Computed values

r²SCAN+rVV10 gives rhombohedral thallium bismuth telluride (0001) covered by MAX-phase Ti$_{2}$AlN(0001) a shortest distance across of 2.71 Å and an interface dipole of 1.17 eV.

G0W0+BSE gives POCl3 (Pmn21) (at 1.5 GPa) a binding energy of the lowest direct exciton of 2.518 eV, an energy of the lowest bright exciton of 7.316 eV, an onset of strong absorption (10 per μm) of 7.174 eV, a reflectance at 589 nm of 5.753 % and a refractive index at 589 nm of 1.631.

r²SCAN+rVV10 predicts that a-B$_{2}$O$_{3}$–MgO–SiO$_{2}$ (39.9 mol% B$_{2}$O$_{3}$, 43.4 mol% MgO, 16.8 mol% SiO$_{2}$) (remark: a learned potential made the glass) has a mean Born charge (B) of 2.15 e, a mean Born charge (Mg) of 2.04 e, a mean Born charge (O) of -1.59 e and a mean Born charge (Si) of 3.19 e.

r²SCAN+rVV10 gives C$_{16}$H$_{14}$Cl$_{2}$N$_{2}$ (P-1) a formation energy of -0.02 eV per atom.

r2SCAN meta-GGA predicts that Al$_{3}$BC$_{3}$ (P6$_{3}$/mmc) has an elastic constant (C11) of 309 GPa, an elastic constant (C12) of 112 GPa, an elastic constant (C13) of 61.9 GPa, an elastic constant (C33) of 344 GPa and an elastic constant (C44) of 25.0 GPa.

r2SCAN meta-GGA gives BaYMn$_{2}$S$_{5}$ (P4/mmm) a largest spin moment within a sphere of 3.83 μB.

r²SCAN+D3(BJ) predicts that Pt2Se3Te (P3m1) has a lowest optical phonon at the zone centre (negative if imaginary) of 34.22 cm⁻¹.

r²SCAN+rVV10 gives a-Ge$_{12}$As$_{17}$Sb$_{27}$Se$_{44}$ (at.%) (remark: a learned potential made the glass; this method failed its lab check; its conductivities tend to be low) a Allen-Feldman thermal conductivity at 300 K of 0.149 W/(m K) and a thermal diffusivity at 300 K of 0.111 mm²/s.

r²SCAN+rVV10 with HSE06 band edges predicts that In at the Sn position (In_Sn) in t-BaSnF4 (at the chemical potential limit most favorable to the defect) has a formation energy with Fermi level at valence band top (charge +1) of -1.60 eV, a formation energy with Fermi level at valence band top (charge 0) of 1.31 eV and a formation energy with Fermi level at valence band top (charge -1) of 3.29 eV.

r2SCAN meta-GGA gives 189Os Mössbauer spectroscopy of Bi$_{3}$OsO$_{8}$ (P-1) an isomer shift against a source of ¹⁸⁹Ir (Os) of -1.57 mm/s.

r²SCAN+rVV10 gives C$_{28}$H$_{22}$Ag$_{2}$Cl$_{2}$O$_{8}$ (P-1) an electron mass (at 3° from [011]) of 3.3 m_e, an electron mass (at 22° from a) of 15 m_e and an electron mass (at 17° from [11−1]) of 39 m_e.

r²SCAN+rVV10 predicts that YPb (Cmcm) has a density of states within about 0.2 eV of the Fermi level of 0.533 states/eV per atom and a mean Fermi velocity of 5.068 10⁵ m/s.